Calculations on TlAg3In2S6 (C222) with r²SCAN+rVV10 yield a magnetic moment per formula unit of 0.00 μB.
With DFT (r2SCAN), we obtain for MoMn2C (C222_1) a magnetic moment per formula unit of 5.19 μB.
With DFT (r2SCAN), we obtain for Ta5NiSi2 (I4/mcm) a magnetic moment per formula unit of 0.00 μB.
Calculations on Nd2Co2Ga (Immm) with DFT (r2SCAN) (remark: 4f moments left out) yield a magnetic moment per formula unit of 2.41 μB.
Calculations on V2O5 (P4_2/m) with r²SCAN+D4 yield a magnetic moment per formula unit of 0.00 μB.
With DFT (r2SCAN), we obtain for CaSc2F8 (C2/m) a magnetic moment per formula unit of 0.00 μB.
With DFT (r2SCAN), we obtain for TbCrSi (P4/nmm) (remark: 4f moments left out) a magnetic moment per formula unit of 0.00 μB.
With DFT (PBEsol), we obtain for Pb2FeNbO6 (P4/mmm) (remark: another spin order may be lower) a magnetic moment per formula unit of 3.32 μB.
Calculations on Fe2Pt3Ni2 (Cm) with optPBE-vdW (remark: another spin order may be lower) yield a magnetic moment per formula unit of 7.91 μB.
Calculations on MoAg55Al8 (P4/mmm) with DFT (r2SCAN) yield a magnetic moment per formula unit of 0.00 μB.
With hybrid DFT (HSE06), we obtain for NaGaSnP2 (P6_3mc) a magnetic moment per formula unit of 0.00 μB.
Calculations on BeP2O4F4 (I-42d) with r²SCAN+rVV10 yield a magnetic moment per formula unit of 0.00 μB.
With DFT (r2SCAN), we obtain for Hf2Rh5PtB (P4/mmm) a magnetic moment per formula unit of 0.00 μB.
With DFT (r2SCAN), we obtain for Ca2LaVO6 (Cmc21) a magnetic moment per formula unit of 0.00 μB.
Calculations on CuMgP2O7 (P-1) with r²SCAN+U+rVV10 yield a magnetic moment per formula unit of 0.00 μB.
With DFT (r2SCAN), we obtain for CoRu5 (Amm2) (remark: another spin order may be lower) a magnetic moment per formula unit of 1.28 μB.
With DFT (r2SCAN), we obtain for TaPtGe (Pnma) a magnetic moment per formula unit of 0.00 μB.
With DFT (r2SCAN), we obtain for UTa2C2 (P-3m1) a magnetic moment per formula unit of 0.39 μB.
Calculations on C5N4 (R3c) with r²SCAN+rVV10 yield a magnetic moment per formula unit of 0.00 μB.
Calculations on CdBe4S5 (I-4) with DFT (PBE) yield a magnetic moment per formula unit of 0.00 μB.
With DFT (r2SCAN), we obtain for Zn4PoSe3 (I-42m) a magnetic moment per formula unit of 0.00 μB.
Calculations on MgRhGa (Pnma) with DFT (r2SCAN) yield a magnetic moment per formula unit of 0.00 μB.
With DFT (r2SCAN), we obtain for RePdAl2 (Fm-3m) a magnetic moment per formula unit of 0.00 μB.
Calculations on CsLiMgH4 (Pm) with DFT (r2SCAN) yield a magnetic moment per formula unit of 0.00 μB.
Calculations on HfZr3Si2 (Fmm2) with r²SCAN+rVV10 yield a magnetic moment per formula unit of 0.00 μB.
Calculations on Na2NpF6 (C2) with DFT (r2SCAN) yield a magnetic moment per formula unit of 0.00 μB.
With DFT (r2SCAN), we obtain for BaSr5As3 (Cmmm) a magnetic moment per formula unit of 0.00 μB.
With r²SCAN+rVV10, we obtain for Al2CS (R-3m) a magnetic moment per formula unit of 0.00 μB.
With hybrid DFT (HSE06), we obtain for UCoGa5 (P4/mmm) a magnetic moment per formula unit of 0.00 μB.
With DFT (r2SCAN), we obtain for Cu2Th3P2O4 (I4/mmm) a magnetic moment per formula unit of 0.00 μB.
Calculations on SrSb3 (Pm-3m) with DFT (PBEsol) yield a magnetic moment per formula unit of 0.00 μB.
Calculations on Pd4Co3CuO8 (R-3m) with SOGGA11 (remark: another spin order may be lower) yield a magnetic moment per formula unit of 1.53 μB.